DFT results

At the DFT (r2SCAN) level, Nb 3d core electrons in NbRh3 (Pm-3m) (reference: niobium, in space group 229) shows a binding energy from the Fermi level of 203.94 eV, a binding energy shift of 1.64 eV, an initial state part of the shift of 1.57 eV and a screening part of the shift of 0.08 eV.

At the DFT (r2SCAN) level, Co7Ir (Fm-3m) shows a density of 10.91 g/cm³, a cohesive energy of 5.01 eV/atom and a states at Fermi level of 0.68 per eV per atom.

At the r2SCAN+SOC level, mobile electrons in rock-salt strontium telluride shows a highest power factor over relaxation time (300 K) of 10 ×10¹⁰ W/(m K² s), a highest power factor over relaxation time (600 K) of 28 ×10¹⁰ W/(m K² s) and a highest power factor over relaxation time (900 K) of 50 ×10¹⁰ W/(m K² s).

At the DFT (r2SCAN) level, SrSi2B2O8 (100) (Pnma) shows a surface energy of 0.68 J/m2.

At the DFT (PBEsol) level, MgLaNi2Ga2 (C2/m) shows a density of states within about 0.4 eV of the Fermi level of 0.646 states/eV per atom.

At the r2SCAN+rVV10 with HSE06 band edges level, Ni on Zn's site in ZnIn2TeSe3 (P1) shows a transition level above valence band (+1/0) of 0.00 eV, a transition level below conduction band (+1/0) of 1.66 eV, a transition level above valence band (0/-1) of 1.30 eV and a transition level below conduction band (0/-1) of 0.36 eV.

According to hybrid DFT (HSE06), the scandium-aluminum pair (Sc_Mg–Al_Mg) in magnesium oxide has a transition level above valence band (+2/+1) of 5.77 eV and a transition level below conduction band (+2/+1) of 0.77 eV.

According to DFT (r2SCAN), Na2Li3CuO4 (C2/m) has an electron density of states mass of 2.4 m_e, an effective density of conduction states at 300 K of 9e+19 per cm³, a distance to the next conduction band of 2.94 eV, a hole mass of 2.7 m_e, a hole density of states mass of 5.6 m_e and an effective density of valence states at 300 K of 3.3e+20 per cm³.

According to DFT (r2SCAN), copper(II) selenide (10-10) (P6_3mc) has a surface energy of 0.40 J/m2.

According to AMSET without the carriers' screening of phonons (r2SCAN's bands fitted to HSE06's, with spin-orbit coupling), BiSc3S6 (P2_1/m) has a mobility of holes at 900 K by AMSET of 2 cm²/(V s), a peak power factor with holes at 900 K by AMSET of 3.4 μW/(cm K²), a Seebeck coefficient with 10¹⁹ holes per cm³ at 900 K by AMSET of 470 μV/K, a peak figure of merit with holes at 900 K for an assumed lattice of 0.26, a mobility of holes at 900 K by AMSET along the second-best axis of 2 cm²/(V s) and a rate at which polar phonons scatter holes in the pure crystal at 900 K of 573.0 per ps.

At the DFT (PBEsol) level, Li2Al2SiS6 (Cc) (keeping the Li2Ga2SiS6 lattice) (remark: doubtful) shows a hole mass (harmonic mean over directions) of 0.895 m_e.

At the DFT (r2SCAN) level, RhIrPt6 (P4/mmm) shows a calculated band gap of 0.00 eV.